Computed values

With r²SCAN, we obtain for SrMgB2O5 (C2/c, monoclinic) a density of 3.67 g/cm³, an energy above competing phases of 13 meV/atom and a cohesive energy of 6.26 eV/atom. Experiment gives SrMgB2O5 (P21/c) a density of 3.499 g/cm³ (calculated from X-ray cell, X-ray diffraction).